First-principles data

Calculations on orthorhombic Cs$_2$Se (space group Fdd2, no. 43) with rev-vdW-DF2 yield a unit cell volume of 1115 Å³, a number of formula units Z of 8 and a volume per atom of 46.47 Å³.